DFT results

r2SCAN meta-GGA run on Zn3CdAs4O14 (P1, #1) (remark: doubtful: two programs disagree under PBEsol) finished: theoretical band gap Eg = 2.7 eV